Calculated properties

crystal & space group & method & result \\
\hline
platinum telluride PtTe & R-3m & HSE06+D3(BJ) & conventional cell volume (hexagonal axes, Z = 6) 255.0 Å³ \\
Cd$_3$Pt$_4$Zn intermetallic & I4/mmm & GGA-PBEsol & conventional cell volume 255.9 Å³; number of formula units Z 2; volume per atom 16.00 Å³ \\
SrYNO & P4/mmm & HSE & conventional cell volume (Z = 1) 63.12 Å³ \\
K3YIr6O19 & R3 & r²SCAN & conventional cell volume (hexagonal axes, Z = 3) 1212 Å³; volume per atom 13.93 Å³ \\
cubic perovskite RbZnF3 & Pm-3m & r²SCAN & conventional cell volume 69.43 Å³; number of formula units Z 1; volume per atom 13.89 Å³ \\
chromium fluoride Cr$_2$F$_5$ & C2/c & r2SCAN+U & conventional cell volume 357.6 Å³; number of formula units Z 4 \\
sodium actinium sulfide NaAc$_5$S$_8$ & I-4 & r2SCAN+rVV10 & conventional cell volume (Z = 2) 727.2 Å³; volume per atom 25.97 Å³ \\
SrRh$_2$Zn intermetallic & R-3m & r²SCAN & conventional cell volume (hexagonal axes) 266.0 Å³; number of formula units Z 3; volume per atom 22.17 Å³ \\
ScCrZn$_4$ intermetallic & F-43m & r²SCAN & conventional cell volume (24 atoms) 366.2 Å³; volume per atom 15.26 Å³ \\
IrNi$_3$Ge$_2$Si$_2$ & Amm2 & GGA-PBEsol & conventional cell volume 202.7 Å³; number of formula units Z 2 \\
Ag4Sn2Se5 & R-3m & r2SCAN+D3(BJ)-ATM & conventional cell volume (hexagonal axes) 821.1 Å³; number of atoms in the cell 33; volume per atom 24.88 Å³ \\
Zn5S3Se2 & Imm2 & MACE-MPA-0 (machine-learned potential) & conventional cell volume (20 atoms) 380.7 Å³ \\
PbMgSeTe & P3m1 & MACE-MPA-0 (machine-learned potential) & conventional cell volume 145.8 Å³; number of atoms in the cell 4 \\
Pt$_2$IrCu$_3$ intermetallic & P4/mmm & HSE & conventional cell volume (Z = 1) 80.49 Å³ \\
LaAsO4 & I41/amd & r²SCAN & conventional cell volume 359.8 Å³; number of atoms in the cell 24; volume per atom 14.99 Å³ \\
magnesium niobium nitride Mg$_2$NbN$_3$ & C2/m & r²SCAN & conventional cell volume (24 atoms) 249.8 Å³ \\
Fr$_3$RbCuAg$_3$ intermetallic & Fmmm & PET-MAD-S 1.6 (machine-learned potential) & conventional cell volume 2758 Å³; number of formula units Z 8 \\
calcium manganese selenide CaMnSe$_2$ & I4$_1$/amd & DFT-LDA & conventional cell volume (32 atoms) 683.2 Å³; volume per atom 21.35 Å³ \\
zinc rhodium telluride ZnRh$_2$Te$_4$ & Fd-3m & r2SCAN+rVV10 & conventional cell volume (Z = 8) 1392 Å³ \\
Pb2TeS & P4/mmm & DFT-LDA & conventional cell volume 115.4 Å³; number of atoms in the cell 4 \\
potassium nickel phosphide K$_3$Ni$_2$P$_2$ & C2/m & r2SCAN+rVV10 & conventional cell volume (14 atoms) 327.0 Å³ \\
tungsten silicide WSi$_2$ & Cccm & r²SCAN & conventional cell volume (Z = 8) 321.1 Å³; volume per atom 13.38 Å³ \\
In2TeSe & R3m & PBEsol+D3(BJ) & conventional cell volume (hexagonal axes) 361.7 Å³; number of formula units Z 3 \\
TlAgF2 & C2/c & r2SCAN+rVV10 & conventional cell volume (16 atoms) 261.0 Å³ \\